- YCu2BeSi [I4mm]: DFT-PBE total spin moment 0.00 μB/formula unit
- α-V<sub>4</sub>As<sub>3</sub>: DFT-r2SCAN total spin moment 0.00 μB/formula unit
- zirconium oxide Zr<sub>3</sub>O<sub>2</sub> [P3<sub>1</sub>21]: DFT-r2SCAN total spin moment 0.00 μB/formula unit
- FeCo2Ni [P4/mmm]: DFT-PBEsol total spin moment 6.58 μB/formula unit